Simulation summary

r2SCAN run on Pt2Ag5Au5 in C2/m finished: optical reflectivity R at 450 nm = 54 %, optical reflectivity R at 550 nm = 59 %, optical reflectivity R at 633 nm = 65 %, optical reflectivity R at 650 nm = 66 %